DFT results

Sn$_3$S$_4$Te$_2$ (#164)
functional: r²SCAN+rVV10
volume of the unit cell: 234.6 Å³
number of atoms in the cell: 9
volume per atom: 26.07 Å³

WCo$_8$ (#139)
functional: r2SCAN
conventional cell volume (18 atoms): 203.4 Å³

Pb$_2$Si$_2$CGe$_3$ (#8)
functional: PET-OMAD-S (machine-learned potential)
unit cell volume (Z = 2): 362.3 Å³

BaPt5 (P6/mmm)
functional: LAK
conventional cell volume (Z = 1): 122.5 Å³

TiNb$_2$O$_5$ (#2)
functional: r²SCAN+U
unit cell volume: 769.9 Å³
number of formula units Z: 8

Sc$_3$Ni$_4$Zn$_2$ (#12)
functional: HISS+SOC
unit-cell volume: 266.1 Å³
number of atoms in the cell: 18
volume per atom: 14.78 Å³

Mg$_3$Zn$_2$O$_5$ (#71)
functional: MACE-MPA-0 (machine-learned potential)
cell volume V: 197.4 Å³
number of formula units Z: 2
volume per atom: 9.869 Å³

Ni$_2$BeH$_2$ (#139)
functional: r2SCAN
cell volume (Z = 2): 65.50 Å³

In$_4$PAs$_2$Sb (#6)
functional: PET-MAD-S 1.6 (machine-learned potential)
unit cell volume: 233.5 Å³
number of formula units Z: 1

TiSi$_2$O$_6$ (#21)
functional: PW91
unit-cell volume (18 atoms): 289.8 Å³
volume per atom: 16.10 Å³

(OF$_2$)(SF$_6$) (#2)
functional: r²SCAN+rVV10
unit cell volume: 253.0 Å³
number of atoms in the cell: 20
volume per atom: 12.65 Å³

LaCuO$_2$ (#12)
functional: PBEsol+U
conventional cell volume: 142.8 Å³
number of atoms in the cell: 8

Au$_2$TiIn (#225)
functional: r2SCAN
conventional cell volume: 289.3 Å³
number of formula units Z: 4

Ga$_4$P$_2$AsSb (#82)
functional: PET-OMAD-S (machine-learned potential)
conventional cell volume: 360.8 Å³
number of formula units Z: 2
volume per atom: 22.55 Å³

Hf2Ni2GaSb (I-42d)
functional: HSE06
cell volume V (24 atoms): 419.7 Å³
volume per atom: 17.49 Å³

GePbCSn (Pmm2)
functional: MACE-MPA-0 (machine-learned potential)
remark: doubtful: it relaxed to a cell whose proportions differ from the given one's by over 8%
unit cell volume (4 atoms): 94.23 Å³
volume per atom: 23.56 Å³

Y$_2$Fe$_4$SnGe$_3$ (#38)
functional: r2SCAN
conventional cell volume: 355.4 Å³
number of formula units Z: 2

Zr$_2$O (#149)
functional: r2SCAN
cell volume V (Z = 6): 288.4 Å³

Y2C electride (R-3m)
functional: PBEsol
cell volume V (hexagonal axes, 9 atoms): 200.8 Å³

cobalt diarsenide (#61)
functional: r2SCAN
unit cell volume (Z = 8): 365.5 Å³

Sc5Cu4Ag (P4/mmm)
functional: r2SCAN
cell volume: 175.3 Å³
number of atoms in the cell: 10

Dy$_5$S$_4$ (#166)
functional: r2SCAN
unit cell volume (hexagonal axes, Z = 3): 608.0 Å³

Ba$_2$Sn$_2$Bi$_2$As (#12)
functional: r²SCAN+rVV10
unit-cell volume: 481.2 Å³
number of formula units Z: 2

hafnium monosulfide (#194)
functional: r2SCAN
unit-cell volume: 69.52 Å³
number of atoms in the cell: 4